Cl as an interstitial at the interface of TiSi(010) on Si(110), 0.8×10¹⁴ per cm²
functional: DFT (r2SCAN)
remark: another sort of site lies lower; an idealized interface; this method failed its lab check
ΔSBH for electrons (doped − undoped): 0.05 eV

Bi-doped WSi2(110)/Si(001) interface (Bi on Si site), 0.56×10¹⁴ per cm²
functional: DFT (r2SCAN)
remark: an idealized interface; this method failed its lab check
ΔSBH for electrons (doped − undoped): -0.07 eV

Sb_N substitutional defect at the interface between Pd(001) and GaN(0001), 0.71×10¹⁴ per cm²
functional: DFT (r2SCAN)
remark: an idealized interface; this method failed its lab check on Si and Ge
ΔSBH for electrons (doped − undoped): -0.12 eV

Se substituting for Si at the C54-TiSi2(311)/Si(111) interface, 1.3×10¹⁴ per cm²
functional: DFT (r2SCAN)
remark: an idealized interface; this method failed its lab check
ΔSBH for electrons (doped − undoped): -0.02 eV